Computed values

BeCdSn₂P₄ (I4̄, #82) by r2SCAN → energy above the hull (EAH) 28 meV atom⁻¹, cohesive energy E_c 3.33 eV/atom, ρ_calc 4.44 g/cc, energy of formation including the spin-orbit interaction -0.210 eV/atom
BaAu₄Ga₂Al (R3̄m, #166) by r2SCAN → calculated band gap 0.00 eV
Mg₃Zn₂Ga (P4/mmm, #123) by r2SCAN → formation energy from the elements -0.08 eV/atom
tetragonal tungsten bronze Sr₃Nb₅O₁₅ by PBEsol+DMFT at 600 K → magnetic-ion contribution to the states at the poorer edge of the DMFT gap (0 if there is no gap or a wide band sets it) 0.00 %
film of cubic NdTe (100) on cubic LaSn₃ (100) by r2SCAN+rVV10 → work of separation (WoS) 1.22 J/m^2, closest atomic contact across the interface 3.20 Å, work function difference (NdTe minus LaSn₃) -0.86 eV
h-LuMnO₃ (P6₃cm, #185) by revPBE → formation energy from the elements -2.50 eV/atom
Al₈P₄As₃Sb (P3m1, #156), -1.5% uniaxial strain along [11-20] by PBEsol → lowest optical phonon frequency at Γ (imaginary shown as negative) 32.46 cm-1
RbKCaCl₄ (I4mm, #107) by r2SCAN+rVV10 → volume per atom 31.9 Å³ per atom
mitrofanovite Pt₃Te₄ (R3̄m, #166) by r2SCAN+rVV10 → square root of the per-axis mean-square displacement (MSD) of Pt at 298 K 0.075 Å, square root of the per-axis mean-square displacement (MSD) of Te at 298 K 0.081 Å
Cs₃LiCe₂Se₆ (C2/m, #12) by r2SCAN+rVV10 → m_h* (11° from a) 2.1 m₀, m*_h,b 2.3 m₀, m_h* (11° from c*) 4.4 m₀
ordered YGe₀.₂₅Si₀.₇₅ (Pmm2, #25), (100) surface, outermost layer Y₂GeSi, subsurface Y₂Si₂ by r2SCAN → E_vac − E_F 3.17 eV
Mn5B6 (Cmmm), u: 7.0, double counting: fixed, bands: pbesol, kelvin: 600 by PBEsol+DMFT at 600 K with U = 7 eV and a fixed double counting → magnetic-ion contribution to the states at the poorer edge of the DMFT gap (0 if there is no gap or a wide band sets it) 0.00 %
film of hexagonal Ta₂GaC (0001) on tetragonal MgGeAs₂ (110) by r2SCAN+rVV10 (remark: this method failed a lab check: work of separation) → work of separation (WoS) 3.05 J/m^2
amorphous Ge23Sb11Se53S13 by r2SCAN (remark: a learned potential made the glass) → static relative permittivity 9.398
InBr₂F (C2/m, #12) by r2SCAN+rVV10 → volume per atom 28.1 Å³ per atom
glassy Te₀.₆₆Si₀.₃₄ by r2SCAN (remark: a learned potential made the glass) → static relative permittivity 10.604